[PBEsol+DMFT] ScHf4Ti (Amm2): Sommerfeld coefficient γ = 11.406 mJ/(mol K²)
[PET-OMAD-S (machine-learned potential)] Al3PAsSb (Cm): lowest optical phonon frequency at Γ (imaginary shown as negative) = 75.75 cm⁻¹, αV/3 (300 K) = 3.284 ppm/°C, mode-averaged Grüneisen parameter at room temperature = 0.421, heat capacity at room temperature under constant pressure = 131.76 J/(mol K), entropy (298.15 K) = 168.30 J/(mol K)
[GGA-PBEsol] Pd3PtAl8 (Pm-3m): αV/3 (300 K) = 9.114 ppm/°C, mode-averaged Grüneisen parameter at room temperature = 1.522, heat capacity at room temperature under constant pressure = 279.6 J/(mol K), entropy (298.15 K) = 346.2 J/(mol K)
[r2SCAN meta-GGA] Zr3TiAu4 (P4mm): energy above the hull (EAH) = 41 meV atom⁻¹, cohesive energy = 4.98 eV per atom, density of states at the Fermi level = 0.52 per eV per atom, Sommerfeld parameter γ from the bare DOS at EF = 9.92 mJ/(mol K²), crystal density = 12 g/cm³, formation energy E_f calculated with spin–orbit coupling (SOC) = -0.571 eV per atom
[r2SCAN meta-GGA] La3Sn2O (Pnma): energy above the hull (EAH) = 74 meV atom⁻¹, cohesive energy = 5.15 eV per atom, density of states at the Fermi level = 0.37 per eV per atom, Sommerfeld parameter γ from the bare DOS at EF = 5.22 mJ/(mol K²), crystal density = 6.01 g/cm³, formation energy E_f calculated with spin–orbit coupling (SOC) = -1.626 eV per atom
[PBEsol+DMFT] NiSb2 (Pa-3): Sommerfeld coefficient γ = 2.463 mJ/(mol K²)
[r2SCAN meta-GGA] Sc2CoGeSi (C2/m): energy above the hull (EAH) = 3 meV atom⁻¹, cohesive energy = 5.09 eV per atom, density of states at the Fermi level = 0.54 per eV per atom, Sommerfeld parameter γ from the bare DOS at EF = 6.30 mJ/(mol K²), crystal density = 5.05 g/cm³
[r2SCAN meta-GGA] Ni5Zn2Si (I4/mmm): energy above the hull (EAH) = 39 meV atom⁻¹, cohesive energy = 4.17 eV per atom, density of states at the Fermi level = 0.51 per eV per atom, Sommerfeld parameter γ from the bare DOS at EF = 9.60 mJ/(mol K²), crystal density = 8.52 g/cm³
[PBEsol+DMFT] Fe3CoMn2 (C2/m), +1.6% biaxial strain in the (001) plane, other dimensions held: Sommerfeld coefficient γ = 58.194 mJ/(mol K²)
[r2SCAN meta-GGA] Pd9Al2Sb (P4/mmm): energy above the hull (EAH) = 37 meV atom⁻¹, cohesive energy = 4.43 eV per atom, density of states at the Fermi level = 0.63 per eV per atom, Sommerfeld parameter γ from the bare DOS at EF = 17.8 mJ/(mol K²), crystal density = 10.41 g/cm³, formation energy E_f calculated with spin–orbit coupling (SOC) = -0.536 eV per atom
[r2SCAN meta-GGA] Sr2Ni3Sb4 (P-4m2): energy above the hull (EAH) = 32 meV atom⁻¹, cohesive energy = 3.68 eV per atom, density of states at the Fermi level = 0.47 per eV per atom, Sommerfeld parameter γ from the bare DOS at EF = 9.90 mJ/(mol K²), crystal density = 6.68 g/cm³, formation energy E_f calculated with spin–orbit coupling (SOC) = -0.603 eV per atom
[r²SCAN+rVV10] amorphous 47.3SiO2-18.3Al2O3-34.3HfO2 (mol%) (remark: a learned potential made the glass): phonon entropy at room temperature = 1.90 k_B per atom, vibrational zero-point energy = 89.5 meV atom⁻¹